Simulation summary

With r2SCAN meta-GGA, we obtain for TaZrMo4 (F-43m, No. 216) (lattice parameters set to HfZrMo4 values) a lowest optical phonon frequency at Γ (imaginary shown as negative) of 123.0 1/cm.
Calculations on CoPt3 (Imm2, No. 44) with r2SCAN meta-GGA yield a computed bandgap of 0.00 eV.
Calculations on Ni5Pt2Cu2 (C2/m, No. 12) with r2SCAN meta-GGA yield a 3d orbital population per Ni atom (occupied states) of 8.8, a band center ε_3d − E_F of occupied Ni states of -2.09 eV, a 5d orbital population per Pt atom (occupied states) of 9.1, a band center ε_5d − E_F of occupied Pt states of -3.84 eV, a 3d orbital population per Cu atom (occupied states) of 9.7 and a band center ε_3d − E_F of occupied Cu states of -2.84 eV.
With r²SCAN+rVV10 with HSE06 band edges, we obtain for a sulfur vacancy in δ-germanium disulphide (position 16d, fractional coordinates 0, 0.25, 0.01, growth limit with the lowest E_form for this defect) (remark: further charges may be stable) a formation energy at the VBM for charge state +2 of -0.60 eV, a formation energy at the VBM for charge state +1 of 0.72 eV, a formation energy at the VBM for charge state 0 of 0.93 eV, a formation energy at the VBM for charge state -1 of 3.36 eV and a formation energy at the VBM for charge state -2 of 6.40 eV.